DFT results

Q: What does r²SCAN+rVV10 give for Sc₂S₅ (P1̄, no. 2)?
A: The theoretical minimum direct energy gap is 1.50 eV.

Task: estimate the HSE06+BSE result for Ge₆H₁₂N₃OP (R3m, no. 160).
Answer: E_b (lowest direct exciton) 1.234 eV and n(589 nm) with excitonic effects 1.986

Q: What does r2SCAN meta-GGA give for LaPtPO (P4/nmm, no. 129)?
A: The V_zz at the La nucleus is 8.96 ×10²¹ V/m², the asymmetry parameter η of the La EFG tensor is 0.00, the absolute value of the nuclear quadrupole coupling constant of lanthanum is 44.6 MHz, the La NQR frequency ν_NQR (highest line) is 9.56 MHz, the V_zz at the P nucleus is -1.58 ×10²¹ V/m² and the asymmetry parameter η of the P EFG tensor is 0.00.

Q: What does r²SCAN with spin–orbit coupling give for AuInS₂ (P6₃/mmc, no. 194) (remark: The undoped crystal's own electrons and holes change the coefficient by 10 μV/K or more up to 10¹⁸ per cm³ at 900 K, and the second set's often at heavier doping and lower temperature too. Those values hang on the gap, and on giving electrons and holes the same relaxation time. r2SCAN usually makes a gap too narrow. HSE06 gives these bands a gap of 1.82 eV)?
A: The intrinsic a-axis thermopower at 900 K is -356 uV/K and the intrinsic c-axis thermopower at 900 K is -257 uV/K.

Task: estimate the HSE06 with spin–orbit coupling result for hole carriers in RbAlF₄ (P4/mbm, no. 127).
Answer: Seebeck coefficient S at T = 900 K and doping concentration 1e+18 cm⁻³ 892 uV/K, Seebeck coefficient S at T = 900 K and doping concentration 1e+19 cm⁻³ 694 uV/K, Seebeck coefficient S at T = 900 K and doping concentration 1e+20 cm⁻³ 496 uV/K and Seebeck coefficient S at T = 900 K and doping concentration 1e+21 cm⁻³ 297 uV/K

Q: What does r2SCAN meta-GGA give for Co₂Ir (C2/m, no. 12)?
A: The modulus of rigidity is 108 GPa, the Young's modulus is 281 GPa, the Poisson's ratio ν is 0.30, the crystallographic density D_x is 13.9 g/cm3, the K is 232 GPa and the universal anisotropy index (5G_V/G_R + K_V/K_R − 6) is 0.87.

Q: What does r2SCAN meta-GGA give for SrMg₂Au₂ (P4/mmm, no. 123)?
A: The Fermi-level density of states g(E_F) in the presence of SOC is 0.41 per eV per atom.

Task: estimate the r²SCAN+rVV10 result for BaCaAsI (R3m, no. 160).
Answer: average volume of barium atoms by Bader partitioning 29.6 Å³, average volume of calcium atoms by Bader partitioning 15.6 Å³, average volume of arsenic atoms by Bader partitioning 45.0 Å³ and average volume of iodine atoms by Bader partitioning 52.2 Å³